At the r²SCAN level, AgGa5S8 (space group P-42m) shows a largest shear thickness coupling k2 of 0.8 %, a largest clamped film e31f of 0.13 C/m² and a largest harvesting figure of 0.26 GPa. At the r²SCAN level, Sc4Te3SeS3 (space group C2) (remark: without LO-TO splitting) shows a top optical phonon of 326 cm⁻¹. At the r²SCAN+U level, SmCu3Al4O12 (space group Im-3) shows a bulk modulus of 231 GPa. At the r²SCAN+rVV10 level, C2H12Cl4N4O2OsS2 (space group P-4) shows a bulk modulus of 19 GPa. At the r²SCAN level, V6InSb (space group Pm-3) shows a largest atomic moment of 1.50 μB, a magnetisation of 0.00 T, a size of the spin polarisation at Fermi level of 0.00 % and a lead of parallel spins over the best other order of -49 meV per magnetic atom. According to r²SCAN+rVV10, the (001) surface of Nb5Se2 (space group I4/mmm) (ending in Se over Nb) has a surface energy of 0.3 J/m². At the GGA-PBEsol level, a Pt6NiZn2(010) slab (space group Fmmm) (11.2 Å thick film) shows a net moment of 0.1 μB per atom. According to LDA, Zn4Si (space group I4/m) has a volume of 14 Å³ per atom. According to r²SCAN+rVV10, SrFeP (space group P4/nmm) has an electrons outside the atoms per formula unit of 0.03. At the r²SCAN level, GdRh2Si2 (space group I4/mmm) (remark: metallic, and in good metals electrons carry most of the heat) shows a bulk over shear modulus of 1.63, a longitudinal sound speed of 5.90 km/s, a transverse sound speed of 3.43 km/s, a mean sound speed of 3.81 km/s, a Debye temperature of 446 K and a minimum lattice thermal conductivity of 1.1 W/(m K). At the GGA-PBEsol level, Ti4WZn3 (space group P4/mmm) shows a lowest optical phonon at the zone centre (negative if imaginary) of 86.85 cm⁻¹, a resistivity from phonons at 300 K (in the basal plane) of 30.82 μΩ cm, a resistivity from phonons at 300 K (along c) of 65.67 μΩ cm, an electron-phonon coupling constant λ of 0.310 and an electrons' mean free path at 300 K of 4.763 nm. According to HSE, lithium perchlorate (space group Pnma) has a calculated least direct gap of 8.39 eV and a calculated band gap with spin-orbit coupling of 8.35 eV. At the r²SCAN level, silver gallium germanium sulfide (space group I-4) shows an energy above hull of 0.0 meV/atom, a cohesive energy of 3.59 eV/atom and a density of 3.95 g/cm³. In experiments on AgGaGeS4 (Fdd2), the density is 3.97 g/cm³ (X-ray density, X-ray diffraction). According to r²SCAN, Ta5CrMn4 (space group P4/mmm) has a log moment slope with log volume of 4.70 and a hydrostatic bulk modulus of 241 GPa. According to r²SCAN+rVV10, Sn6AsSe3S2 (space group C2/m) has a volume of 25 Å³ per atom. According to r²SCAN+rVV10, Ni2CoTe3 (space group P2_1/m) has a plasma frequency of 2.71 eV, a rms Fermi velocity of 3.46 ×10⁵ m/s, a resistivity times mean free path of 24.6 ×10⁻¹⁶ Ω m², a lowest plasma frequency of 1.95 eV, a highest plasma frequency of 3.58 eV and a resistivity times mean free path along best axis of 14.7 ×10⁻¹⁶ Ω m².